compound, symmetry, system, method, remark, result
BiSmO2Br2, P4mm, -, r2SCAN+rVV10 shifted to the HSE06 gap, -, zero-frequency electronic refractive index 2.27; electronic contribution to the dielectric constant 5.15; refractive index n (λ = 589 nm) 2.35; Δn (long-wavelength limit) 0.118; birefringence at 589 nm 0.131; Abbe no. 21
SiTeS, Pbcm, temperature: 300, Boltzmann equation in r2SCAN+rVV10, relaxed again to a volume 8% smaller than its try's, "average lattice thermal conductivity at room temperature from the Boltzmann transport equation with r2SCAN 3.00 W m⁻¹ K⁻¹; minimum over directions of the lattice thermal conductivity κ_l at room temperature from r2SCAN Boltzmann transport 0.61 W m⁻¹ K⁻¹; κ_ph anisotropy ratio (max/min, 300 K, r2SCAN-BTE) 12.68; average phonon linewidth-to-frequency ratio at room temperature from the Boltzmann transport equation with r2SCAN 1.63 %; relative coherence contribution to the lattice thermal conductivity at room temperature (BTE, r2SCAN) 1.74 %"
Nb6SrK2Cl18, R-3, -, r²SCAN, -, elastic constant C11 41.8 GPa; elastic constant C12 13.8 GPa; elastic constant C13 14.2 GPa; elastic constant C33 45.1 GPa; elastic constant C44 13.8 GPa; elastic constant C14 -2.5 GPa
C4H8Cl2NpO3, C2/c, -, HSE06, -, computed E_g^dir 3.04 eV